Computed values

1. Hf2VNbN4 [P3m1, trigonal], in the Hf2TaNbN4 lattice: r²SCAN phonon-limited resistivity at 300 K 101 μΩ cm